[r²SCAN+rVV10] Mg2SnSiAs4 [I-4]: cell volume = 403.0 Å³, number of atoms in the cell = 16